Simulation summary

According to r2SCAN+rVV10, tetragonal FePt(100) on top of tetragonal ZrSiS(001) has a separation work of 2.01 J/m2, a smallest cross-interface atomic separation of 2.30 Å and a contact potential of 0.277 eV. At the r2SCAN+rVV10 level, cubic BaO(100) on top of tetragonal NaMgAs(001) shows a separation work of 0.508 J/m2, a smallest cross-interface atomic separation of 2.33 Å and an interface dipole potential of -0.878 eV. At the r2SCAN+rVV10 level, cubic Ta(110) on top of tetragonal Cu2CdGeSe4(001) (remark: this method failed a lab check: work of separation) shows a separation work of 2.89 J/m2. At the r2SCAN+rVV10 level, a bilayer of YSe3 (remark: this method failed a lab check: work of separation) shows an interfacial work of separation of 0.368 J/m2. According to r2SCAN+rVV10, cubic HoMg(110) on top of hexagonal MgB2(10-11) has a separation work of 2.52 J/m2, a smallest cross-interface atomic separation of 2.36 Å and a contact potential of 0.12 eV. At the r2SCAN+rVV10 level, cubic RbMnF3(100) on top of cubic CdS(100) shows a separation work of 0.70 J/m2, a smallest cross-interface atomic separation of 2.27 Å and an interface dipole potential of 0.45 eV. According to r2SCAN+rVV10, Fm-3m CaO(100) on R-3m KLuS2(0001) has a separation work of 0.25 J/m2, a smallest cross-interface atomic separation of 2.69 Å and an interface dipole potential of 0.49 eV. At the r2SCAN+rVV10 level, Fm-3m GeTe(100) on P42/mnm SnO2(100) shows a separation work of 0.468 J/m2, a smallest cross-interface atomic separation of 1.86 Å and an interface dipole potential of -1.12 eV. At the r2SCAN+rVV10 level, cubic FeRh(110) on top of cubic Cu3VS4(110) (remark: this method failed a lab check: work of separation) shows a separation work of 1.85 J/m2. According to r2SCAN+rVV10, orthorhombic AuSn4(010) on top of cubic FeSi(100) (remark: this method failed a lab check: work of separation) has a separation work of 2.16 J/m2. According to r2SCAN+rVV10, cubic InP(110) on top of orthorhombic Bi2Al4O9(100) has a separation work of 0.649 J/m2, a smallest cross-interface atomic separation of 2.06 Å and an interface dipole potential of 1.60 eV. At the r2SCAN+rVV10 level, orthorhombic SnS(100) on top of orthorhombic AlTaO4(010) shows a separation work of 0.486 J/m2, a smallest cross-interface atomic separation of 2.47 Å and an interface dipole potential of -0.0687 eV. According to r2SCAN+rVV10, Be(0001)/TiO2-terminated SrTiO3(001) (remark: this method failed its lab check) has an ideal work of separation (W_sep) of 1.10 J/m2, a work of adhesion Wad (at most 2γ_metal) of 1.10 J/m2 and a Young–Dupré contact angle of 117 degrees. According to r2SCAN+rVV10, tetragonal NbIr(110) on top of cubic BaZrO3(110) (remark: this method failed a lab check: work of separation) has a separation work of 1.95 J/m2. At the r2SCAN+rVV10 level, hexagonal Ru(10-11) on top of cubic BAs(110) (remark: this method failed a lab check: work of separation) shows a separation work of 3.71 J/m2. According to r2SCAN+rVV10, cubic BaNbO3(100) on top of monoclinic Ni3Sn4(001) has a separation work of 1.58 J/m2, a smallest cross-interface atomic separation of 1.96 Å and a contact potential of -2.04 eV. According to r2SCAN+rVV10, cubic YP(100) on top of cubic NdS(100) has a separation work of 1.91 J/m2, a smallest cross-interface atomic separation of 2.85 Å and a contact potential of 1.66 eV. According to r2SCAN+rVV10, cubic Mo(100) on top of tetragonal Zr3GeO8(001) (remark: this method failed a lab check: work of separation) has a separation work of 2.37 J/m2. At the r2SCAN+rVV10 level, tetragonal Zr3Te(101) on top of orthorhombic Fe3Al2Si4(001) shows a separation work of 3.42 J/m2, a smallest cross-interface atomic separation of 2.45 Å and a contact potential of -1.29 eV. At the r2SCAN+rVV10 level, orthorhombic KCuO2(110) on top of rhombohedral Ba2BiSbO6(0001) shows a separation work of 0.651 J/m2, a smallest cross-interface atomic separation of 2.61 Å and an interface dipole potential of -0.572 eV. According to r2SCAN+rVV10, P6/mmm BaAg5(11-21) on Pna21 ZnGeN2(010) (remark: this method failed a lab check: work of separation) has a separation work of 1.66 J/m2. According to r2SCAN+rVV10, P63/mmc Nd(0001) on P213 RuSi(110) (remark: this method failed a lab check: work of separation) has a separation work of 3.66 J/m2. At the r2SCAN+rVV10 level, cubic FeCo(110) on top of cubic Cu3TaSe4(110) (remark: this method failed a lab check: work of separation) shows a separation work of 1.69 J/m2. According to r2SCAN+rVV10, monoclinic HfS3(001) on top of rhombohedral CaMgC2O6(21-34) has a separation work of 0.26 J/m2, a smallest cross-interface atomic separation of 2.90 Å and an interface dipole potential of -0.26 eV.